DFT results

DFT (r2SCAN) predicts that Y5Si3 (P63/mcm) (face: (0 0 1)) has a surface energy of the most stable (001) termination of 1.19 J m-2.